Simulation summary

Calculations on Bi1 F6 Rb1 in No. 148 with DFT-r2SCAN yield a highest polar longitudinal frequency of 582 cm-1.
With r2SCAN+rVV10 with HSE06 band edges, we obtain for N_Te in rock-salt PbTe (in the growth environment that most promotes this defect) a formation energy with Fermi level at valence band top (charge +1) of 4.20 eV, a formation energy with Fermi level at valence band top (charge 0) of 3.87 eV and a formation energy with Fermi level at valence band top (charge -1) of 3.87 eV.